Task: estimate the anisotropic Eliashberg theory in r2SCAN result for Na2Ta3S6 (space group R32).
Answer: anisotropic Migdal–Eliashberg critical temperature T_c calculated with r²SCAN 1.1 K

Task: estimate the anisotropic Eliashberg theory in r2SCAN result for Ti₄Nb₅Re (space group No. 83).
Answer: anisotropic Migdal–Eliashberg critical temperature T_c calculated with r²SCAN 11.6 K